DFT results

We ran r2SCAN on spinel magnesium thioindate and found that its unit cell volume (Z = 8) is 1261 Å³.
We ran Stillinger-Weber (force field) on 4H-zinc(II) sulfide (P63mc) and found that its unit cell volume (Z = 4) is 158.0 Å³.
When Gd4Ir7Ga6 (Im-3m) is calculated with PBE+U, the unit cell volume (Z = 2) is 608.9 Å³.
We ran BEEF-vdW on V2CAsP (P2/m) and found that its unit cell volume is 125.6 Å³ and its number of formula units Z is 2.
When Ta2NiAl3 (P63/mmc) is calculated with PET-OMat-S (machine-learned potential), the unit cell volume is 177.3 Å³ and the number of atoms in the cell is 12.
We ran PBE on K2NaGaAs2 (Ibam) and found that its unit cell volume (24 atoms) is 679.9 Å³ and its volume per atom is 28.33 Å³.
We ran r2SCAN on Hf3NbCo8 (R3m) and found that its unit cell volume (hexagonal axes, 36 atoms) is 484.6 Å³.
We ran HSE06 on Ni2AlSiGe2 (P1) and found that its unit cell volume (12 atoms) is 164.9 Å³.
We ran r2SCAN+U on Magnéli phase V7O13 and found that its unit cell volume is 402.8 Å³ and its number of atoms in the cell is 40.
We ran PBE on NaCl-type gallium(III) nitride and found that its unit cell volume is 78.03 Å³ and its number of atoms in the cell is 8.
We ran MACE-MPA-0 (machine-learned potential) on HfSnS4 (Imma) and found that its unit cell volume (24 atoms) is 574.5 Å³ and its volume per atom is 23.94 Å³.
We ran PET-OMat-S+D3(BJ) (machine-learned potential) on iodine(V) fluoride (Cmc21) and found that its unit cell volume is 407.7 Å³ and its number of formula units Z is 4.